{"compound": "CuFeSb (copper iron antimonide)", "space_group": "P4/nmm", "method": "r2SCAN-L", "magnetic moment [μB per formula unit]": 2.44}
{"compound": "Mo2CrRhN", "space_group": "P4/mmm", "method": "MN15-L", "remark": "doubtful; another spin order may be lower", "magnetic moment [μB per formula unit]": 0.94}
{"compound": "chalcopyrite CuInSe2", "space_group": "I-42d", "method": "PBE", "magnetic moment [μB per formula unit]": 0.00}
{"compound": "RuOs", "space_group": "Cmmm", "method": "optB88-vdW", "remark": "another spin order may be lower", "magnetic moment [μB per formula unit]": 0.89}
{"compound": "Hf₂₄VGe₁₅ (hafnium vanadium germanide)", "space_group": "Imm2", "method": "PBEsol", "magnetic moment [μB per formula unit]": 0.00}
{"compound": "dicopper oxide", "space_group": "Pn-3m", "method": "r²SCAN", "magnetic moment [μB per formula unit]": 0.00}
{"compound": "NdSBr", "space_group": "P2₁/c", "method": "r²SCAN", "remark": "other calculations of this phase find no net moment", "magnetic moment [μB per formula unit]": 3.0}
{"compound": "TlSr₂RuO₆ (thallium strontium ruthenium oxide)", "space_group": "C2/m", "method": "r²SCAN", "magnetic moment [μB per formula unit]": 0.00}
{"compound": "Ca₃MoO₆ (calcium molybdenum oxide)", "space_group": "P2₁/c", "method": "r2SCANh", "magnetic moment [μB per formula unit]": 0.00}
{"compound": "Co₃Al₂Si₃O₁₂", "space_group": "Ia-3d", "method": "PBE0", "remark": "in its own antiferromagnetic order", "magnetic moment [μB per formula unit]": 0.00}
{"compound": "Mn₂FeSn intermetallic", "space_group": "F-43m", "method": "PBEsol+SOC", "remark": "another spin order may be lower", "magnetic moment [μB per formula unit]": 7.96}
{"compound": "Na₂Mn₂O₅ (sodium manganese oxide)", "space_group": "P-1", "method": "r2SCAN+U", "magnetic moment [μB per formula unit]": 0.00}
{"compound": "IrNi₄ intermetallic", "space_group": "Immm", "method": "r²SCAN", "remark": "another spin order may be lower", "magnetic moment [μB per formula unit]": 3.43}
{"compound": "Y₂Sn intermetallic", "space_group": "P-62m", "method": "r²SCAN", "magnetic moment [μB per formula unit]": 2.0}
{"compound": "LaMnSi (lanthanum manganese silicide)", "space_group": "P4/nmm", "method": "revTPSS", "magnetic moment [μB per formula unit]": 1.87}
{"compound": "Os₂Si (osmium silicide)", "space_group": "P6₃/mmc", "method": "r²SCAN", "magnetic moment [μB per formula unit]": 0.00}
{"compound": "ScTi₂TaN₄ (scandium titanium tantalum nitride)", "space_group": "I4/mmm", "method": "r²SCAN", "magnetic moment [μB per formula unit]": 0.00}
{"compound": "TiRu₂P₃ (titanium ruthenium phosphide)", "space_group": "P2₁/c", "method": "r2SCAN+rVV10", "magnetic moment [μB per formula unit]": 0.00}
{"compound": "Ca₂LaMg₂Ge₂O₈(AsO₄)", "space_group": "Ibca", "method": "r²SCAN", "magnetic moment [μB per formula unit]": 0.00}
{"compound": "Li3TlO2", "space_group": "C2/m", "method": "r2SCANh", "magnetic moment [μB per formula unit]": 0.00}
{"compound": "CuGaSeS", "space_group": "I212121", "method": "r²SCAN", "magnetic moment [μB per formula unit]": 0.00}
{"compound": "C15 ScCo₂", "method": "revPBE+D3", "magnetic moment [μB per formula unit]": 1.61}
{"compound": "Ca15Ti15Ru2O48", "space_group": "P1", "method": "r²SCAN", "magnetic moment [μB per formula unit]": 0.00}
{"compound": "CaCu₃Co₄O₁₂ (calcium copper cobalt oxide)", "space_group": "Im-3", "method": "r²SCAN", "magnetic moment [μB per formula unit]": 1.0}
{"compound": "rock-salt NaCl", "method": "r2SCAN+rVV10", "magnetic moment [μB per formula unit]": 0.00}
{"compound": "UAsS", "space_group": "P4/nmm", "method": "HSE06", "magnetic moment [μB per formula unit]": 2.66}
{"compound": "KGe3VO9", "space_group": "P-6c2", "method": "r²SCAN", "magnetic moment [μB per formula unit]": 0.00}
{"compound": "MoVS₂Se₂", "space_group": "P-6m2", "method": "r2SCAN+rVV10", "magnetic moment [μB per formula unit]": 0.91}
{"compound": "dwornikite (NiSO₄·H₂O)", "method": "LDA", "remark": "in its own antiferromagnetic order", "magnetic moment [μB per formula unit]": 0.00}
{"compound": "Hf₃BO", "space_group": "Pnma", "method": "r²SCAN", "magnetic moment [μB per formula unit]": 0.00}
{"compound": "CdVN₂ (cadmium vanadium nitride)", "space_group": "R-3m", "method": "r²SCAN", "remark": "another spin order may be lower", "magnetic moment [μB per formula unit]": 1.0}
{"compound": "C₆H₈O₂N₂S", "space_group": "P-1", "method": "r2SCAN+rVV10", "magnetic moment [μB per formula unit]": 0.00}